DFT results

When parascandolaite (potassium trifluoromagnesate) (+0.8% biaxial strain in the (001) plane) is calculated with GGA-PBEsol, the energy relative to the unstrained cell is 0.416 meV/atom and the mean in-plane stress, positive in tension is 1.205 GPa.